DFT results

| Compound | Space group | Functional | Spin splitting between the valence band edges [eV] | Energy separation between the spin-up and spin-down conduction band minima [eV] |
|---|---|---|---|---|
| Li2GdIO6 | R-3, rhombohedral | r²SCAN | 0.11 | 0.21 |
| Cs2PuSe3 | C2/c | r²SCAN+rVV10 | 0.52 | 1.36 |
| CsRb2Np3S8 | R3m | r²SCAN+rVV10 | 0.12 | 0.05 |
| Cs2KZrCl6 | Fm-3m | r²SCAN+rVV10 | 4.17 | 0.37 |
| Cs2LiAmI6 | Fm-3m, cubic | r²SCAN+rVV10 | 0.35 | 2.88 |
| Li5Cu(PO4)(P2O7) | P-1, triclinic | r²SCAN+U | 0.05 | 3.06 |
| Sr3EuCl8 | I4/mmm | r²SCAN+rVV10 | 4.07 | 0.20 |
| Tl3UF8 | I4/mmm, tetragonal | r²SCAN+U | 0.92 | 0.74 |